Within r2SCAN meta-GGA, YCu2Ge2 (I4/mmm) is found to have a CV at 50 K of 38.0 J/(mol K), a CV at 100 K of 82.5 J/(mol K), a CV at 200 K of 111.0 J/(mol K), a CV at 298 K of 118.0 J/(mol K), a CV at 600 K of 123.0 J/(mol K) and a CV at 1000 K of 124.0 J/(mol K).